Formula, Space group, Functional, Result
Cu3Si5Sr2, "Ibam, no. 72", DFT-r2SCAN, average QTAIM charge of Sr 1.35 e; average QTAIM charge of Cu -0.36 e; average QTAIM charge of Si -0.32 e
KBaLaF6, P-6, DFT-r2SCAN, average QTAIM charge of K 0.89 e; average QTAIM charge of Ba 1.71 e; average QTAIM charge of La 2.38 e; average QTAIM charge of F -0.83 e
FFeO4Se, "C2/c, no. 15", r2SCAN+U, average QTAIM charge of Fe 2.10 e; average QTAIM charge of Se 3.05 e; average QTAIM charge of O -1.10 e; average QTAIM charge of F -0.74 e
Cs2SnTe3, "P-1, no. 2", r2SCAN+rVV10, average QTAIM charge of Cs 0.78 e; average QTAIM charge of Sn 0.80 e; average QTAIM charge of Te -0.79 e
F3Ti, "C2/c, no. 15", r2SCAN+U, average QTAIM charge of Ti 2.25 e; average QTAIM charge of F -0.75 e
Dy3Cu3Sb4, I-43d, DFT-r2SCAN, average QTAIM charge of Dy 1.62 e; average QTAIM charge of Cu -0.48 e; average QTAIM charge of Sb -0.86 e
S3Ta2, "P2_1/m, no. 11", DFT-r2SCAN, average QTAIM charge of Ta 1.61 e; average QTAIM charge of S -1.08 e
F5IrSr, "C2/c, no. 15", DFT-r2SCAN, average QTAIM charge of Sr 1.75 e; average QTAIM charge of Ir 1.78 e; average QTAIM charge of F -0.71 e
Ag4Cl6F, "C2, no. 5", r2SCAN+rVV10, average QTAIM charge of Ag 0.84 e; average QTAIM charge of Cl -0.45 e; average QTAIM charge of F -0.68 e
Y3Si2S8Br, C2/c, DFT-r2SCAN, average QTAIM charge of Y 2.08 e; average QTAIM charge of Si 2.73 e; average QTAIM charge of S -1.38 e; average QTAIM charge of Br -0.69 e
AsCu2O7V, "Cm, no. 8", r2SCAN+U, average QTAIM charge of Cu 1.33 e; average QTAIM charge of V 2.33 e; average QTAIM charge of As 2.85 e; average QTAIM charge of O -1.12 e
LaOSe2Ti, "C2/m, no. 12", DFT-r2SCAN, average QTAIM charge of La 2.00 e; average QTAIM charge of Ti 1.69 e; average QTAIM charge of O -1.35 e; average QTAIM charge of Se -1.17 e